Simulation summary

Q: What does r2SCAN+rVV10 with HSE06 band edges give for Li3P (10-10) deposited on Ba2TiO4 (001)?
A: The valence offset (film less substrate) is 2.99 eV and the conduction offset (film less substrate) is -1.49 eV.

Q: What does r2SCAN+rVV10 give for NaMnScTe3 (No. 63)?
A: The energy above hull is 46 meV/atom, the cohesive energy is 3.80 eV/atom, the density is 4.94 g/cm³ and the formation energy with spin-orbit coupling is -1.075 eV/atom.

Task: estimate the r2SCAN shifted to the HSE06 gap result for bismuth scandate (No. 62).
Answer: refractive index at long wavelengths 2.26, electronic permittivity 5.10, refractive index at 589 nm 2.33, birefringence at long wavelengths 0.059, birefringence at 589 nm 0.070 and Abbe number 23

Q: What does r2SCAN give for Ba4YSn3O12 (No. 229)?
A: The colour CIELAB (L*) is 36, the colour CIELAB (a*) is -1, the colour CIELAB (b*) is -4 and the colour CIELAB (C*) is 5.

Task: estimate the r2SCAN result for Sr6Mg23In (Fm-3m).
Answer: density 2.35 g/cm³, energy above competing phases 31 meV/atom, cohesive energy 1.83 eV/atom and states at Fermi level 0.51 per eV per atom

Task: estimate the r2SCAN with HSE06's shift result for amorphous Si29Te39S32 (remark: a learned potential made the glass).
Answer: refractive index at 1550 nm 2.429

Task: estimate the r2SCAN result for K2MnCr2Se6 (No. 12).
Answer: highest vibration at Γ, without the longitudinal shift 283 cm⁻¹, share of the strongest infrared line in the strength of all 42 %, strength of the strongest infrared line 794 km/mol per formula unit, strength per volume of all the infrared lines 6.93 km/mol per Å³ and frequency of the strongest infrared line 238 cm⁻¹

Q: What does r2SCAN+rVV10 give for C16H11AgN4O3 (No. 2)?
A: The mean Bader basin volume (Ag) is 20.9 Å³, the mean Bader basin volume (C) is 10.8 Å³, the mean Bader basin volume (O) is 16.1 Å³, the mean Bader basin volume (N) is 13.3 Å³ and the mean Bader basin volume (H) is 6.1 Å³.

Q: What does r2SCAN+U give for Ca3YTi4O12 (No. 6)?
A: The net magnetic moment is 0.1 μB/atom.

Task: estimate the r2SCAN result for Ti4GaC2Se (No. 187).
Answer: interband ε2 (0.5 eV) 50, interband ε2 (0.75 eV) 47, interband ε2 (1 eV) 33, interband ε2 (1.25 eV) 29, interband ε2 (1.5 eV) 20 and interband ε2 (2 eV) 18

Q: What does r2SCAN give for Y8PtCu2 (C2/m)?
A: The resistivity times mean free path along worst axis is 37.6 ×10⁻¹⁶ Ω m² and the spin polarisation of current is 23 %.

Task: estimate the r2SCAN shifted to the HSE06 gap + SOC result for Hf2Pd2GaBi (No. 122).
Answer: refractive index at long wavelengths 4.44, electronic permittivity 19.7, refractive index at 589 nm 4.97, birefringence at long wavelengths 0.021, birefringence at 589 nm 0.258 and onset of direct absorption at 1 per μm 1.09 eV